According to r²SCAN+rVV10, the yttrium indium selenide YIn3Se4 in R-3m has a single-axis rms displacement u_rms (Y, 0 K) of 0.041 Å, a single-axis rms displacement u_rms (In, 0 K) of 0.052 Å and a single-axis rms displacement u_rms (Se, 0 K) of 0.047 Å.

At the DFT-HSE06 level, LaSbS3 in Pnma shows a calculated direct band gap of 1.70 eV, a bandgap calculated with spin–orbit coupling (SOC) of 1.54 eV and a calculated SOC-corrected minimum direct gap of 1.66 eV.